First-principles data

- U2W in I4/mmm, (100) surface, 6.8 Å film: HSE06 hybrid DFT work function 3.5 eV
- LaPt2Cu3 in Cmmm, (110) surface, ending in LaPt over Cu: r2SCAN meta-GGA work function 3.6 eV
- (100)-oriented tetragonal Co3 Ta1 surface in I4/mmm, 3.6 Å thick: HSE06 hybrid DFT (remark: doubtful) work function 4.1 eV
- (001)-oriented tetragonal Ag2 Ge1 Si1 Sr1 surface in I4mm, top layer Ge, then Sr: r2SCAN meta-GGA work function 4.7 eV
- (100)-oriented cubic Ag1 Li2 Pb1 surface in F-43m, top layer LiPb, then LiAg: r2SCAN meta-GGA work function 3.9 eV
- (001)-oriented monoclinic Bi4 Sb3 Te1 surface in Pm, top layer Bi, then 2 Sb: r2SCAN+rVV10 work function 4.1 eV
- Cu3AsSe2S2 in Fmm2, (001) surface, ending in half a plane of Se over As: r2SCAN meta-GGA work function 5.6 eV
- LaRuGe3 in I4mm, (100) surface, ending in LaRuGe3 over LaRuGe3: r2SCAN meta-GGA work function 4.0 eV
- Sm2FeIr3 in R-3m, (11-23) surface: r2SCAN meta-GGA work function 3.7 eV
- (001)-oriented cubic Cu1 Ge1 Sr1 surface in P213, 12.9 Å thick: DFT (PBEsol) work function 3.3 eV
- (111)-oriented orthorhombic Hg2 In5 Te2 surface in Cmce: r2SCAN+rVV10 work function 4.1 eV
- (110)-oriented rutile iridium oxide surface: r2SCAN meta-GGA work function 6.0 eV
- boron carbide (B13C2), (0001) surface plane, top layer 3 B, then C: r2SCAN meta-GGA work function 4.9 eV
- (20-1)-oriented monoclinic Bi2 O1 Y2 surface in C2/m: r2SCAN+rVV10 work function 4.9 eV
- Ho6Co2Al in Immm, (100) surface, ending in Ho over Ho and Ho2Co2Al: r2SCAN meta-GGA work function 2.9 eV
- (131)-oriented orthorhombic Si2 Ta3 Ti1 surface in Cmmm: DFT (PBEsol) work function 4.4 eV
- LaAg2Al2 in P4/nmm, (100) surface, 11.0 Å film: GAM work function 3.6 eV
- As2 La1 Mg2, slab cut parallel to the (10-11) plane, ~10 Å thick, indexed on the ordered crystal's axes, outermost As replaced by Bi: WC work function 4.3 eV
- MgVMo3N6 in P-6c2, (0001) surface: DFT (PBEsol) work function 3.2 eV
- (110)-oriented tetragonal Be1 Ge1 Sb2 surface in I-42d, 6.2 Å thick: r2SCAN meta-GGA work function 4.9 eV
- B2 RuAl in Pm-3m, (100) surface, ending in Al over Ru: r2SCAN meta-GGA work function 3.2 eV
- (010)-oriented monoclinic Ca1 Mg3 Zn1 surface in P21/m, 6.4 Å thick: r2SCAN meta-GGA work function 3.3 eV
- HoZrSb in I4/mmm, (101) surface, ending in half a plane of Zr over Ho: r2SCAN+rVV10 work function 3.2 eV
- (100)-oriented tetragonal Cu8 Rh1 surface in I4/mmm: r2SCAN meta-GGA work function 4.6 eV
- Sc6As5Te in C2/m, (131) surface, ending in Sc over Sc4As5Te: r2SCAN meta-GGA work function 3.9 eV
- (10-12)-oriented hexagonal Nb3 Se6 Te2 Ti1 V1 surface in P63/mmc: DFT (PBEsol) work function 4.6 eV
- NdPt2B in P6222, (10-10) surface, ending in half a plane of Pt over NdB: r2SCAN meta-GGA work function 3.8 eV
- (10-17)-oriented O3-NaTiO2 surface: r2SCAN meta-GGA work function 2.4 eV
- (100)-oriented cubic Hf1 Sn1 surface in P213, top layer Hf1 Sn1, then Hf1 Sn1: r2SCAN meta-GGA work function 3.9 eV
- (010)-oriented orthorhombic Ac3 P2 S1 surface in Immm: r2SCAN meta-GGA work function 2.3 eV
- (010)-oriented orthorhombic Pd1 Y1 Zn2 surface in Cmcm, top layer Y, then 2 Zn: r2SCAN meta-GGA work function 3.0 eV
- (114)-oriented tetragonal P3 Pd4 Sr2 surface in I-4m2: r2SCAN meta-GGA work function 3.7 eV